Computed values

* TeSe5 (C2), holes: HSE06 + spin-orbit coupling S at carrier concentration 1e+18 cm⁻³ and T = 600 K 670 μV/K, S at carrier concentration 1e+19 cm⁻³ and T = 600 K 472 μV/K, S at carrier concentration 1e+20 cm⁻³ and T = 600 K 276 μV/K, S at carrier concentration 1e+21 cm⁻³ and T = 600 K 89 μV/K
* TiRb₃F₈ (Cmcm, no. 63): r²SCAN convex hull distance ΔE_hull 33 meV/atom, cohesive energy (E_coh) 4.29 eV per atom, ρ 3.34 g/cm^3